With r²SCAN+rVV10, we obtain for Y<sub>3</sub>SbAs<sub>2</sub> in Immm a V<sub>zz</sub> at the Sb nucleus of -2.70 ×10²¹ V/m², an antimony electric field gradient (EFG) asymmetry parameter of 0.39, an absolute value of eQV_zz/h at the antimony nucleus of 35.5 MHz, a highest NQR transition frequency for Sb of 10.4 MHz, a V<sub>zz</sub> at the As nucleus of 1.69 ×10²¹ V/m² and an arsenic electric field gradient (EFG) asymmetry parameter of 0.24.
With DFT (r2SCAN), we obtain for ordered YPd<sub>2</sub>In<sub>0.5</sub>Ga<sub>1.5</sub> in P-4m2 an interband contribution to ε<sub>2</sub> at 0.5 eV of 90, an interband contribution to ε<sub>2</sub> at 0.75 eV of 47, an interband contribution to ε<sub>2</sub> at 1 eV of 31, an interband contribution to ε<sub>2</sub> at 1.25 eV of 28, an interband contribution to ε<sub>2</sub> at 1.5 eV of 16 and an interband contribution to ε<sub>2</sub> at 2 eV of 9.1.
Calculations on amorphous W74N21Al5 with DFT (r2SCAN) (remark: a learned potential made the glass; this method failed its lab check) yield a total thermal conductivity at 100 K of 1.72 W/m-K, a total thermal conductivity at 150 K of 2.43 W/m-K, a total thermal conductivity at 200 K of 3.12 W/m-K, a total thermal conductivity at 250 K of 3.79 W/m-K, a total thermal conductivity at 400 K of 5.85 W/m-K and a total thermal conductivity at 500 K of 7.26 W/m-K.
With HSE06+D3, we obtain for BeCl<sub>2</sub> (beryllium dichloride) in Cmce an ω<sub>max</sub>(Γ) in HSE06 without LO-TO splitting of 615 cm⁻¹, a HSE06 IR intensity ratio I<sub>max</sub>/ΣI of 44 %, an IR intensity of the strongest mode (HSE06) of 839 km/mol per formula unit and a HSE06 total integrated infrared absorption intensity per unit volume of 37.41 km/mol per Å³.